Computed values

Within r2SCAN, intermetallic Ni3AgCuGa3 [Pmm2, No. 25] (at a pressure of 8 GPa) is found to have an atomic volume of 12 Å³/atom.